DFT results

monoclinic Tl₂ZnI₄ (space group P2₁, no. 4) | r²SCAN and r²SCAN+rVV10 | largest component of the Pockels tensor: 8.21 pm/V | maximum electro-optic figure of merit n³r: 87.4 pm/V | largest n³r divided by the dielectric constant along the field: 6.80 pm/V
monoclinic ZnAl₂Se₂S₂ (space group C2, no. 5) | DFT-r2SCAN | largest component of the Pockels tensor: 2.06 pm/V | maximum electro-optic figure of merit n³r: 24.6 pm/V | largest n³r divided by the dielectric constant along the field: 3.04 pm/V
In4Se3S (space group P63mc) | r²SCAN and r²SCAN+rVV10 | largest component of the Pockels tensor: 0.38 pm/V | maximum electro-optic figure of merit n³r: 7.00 pm/V | largest n³r divided by the dielectric constant along the field: 0.91 pm/V
tetragonal ordered CdSe₀.₅S₀.₅ (space group I4̄2d, no. 122) | r²SCAN and r²SCAN+rVV10 | largest component of the Pockels tensor: 4.05 pm/V | maximum electro-optic figure of merit n³r: 59.4 pm/V | largest n³r divided by the dielectric constant along the field: 6.30 pm/V